| formula | symmetry | method | enthalpy of formation [eV per atom] |
|---|---|---|---|
| RbMn2CuAs2 | I4/mmm | DFT (r2SCAN) | -0.43 |
| CsK3Se2 | Pn-3m | r2SCAN+rVV10 | -1.25 |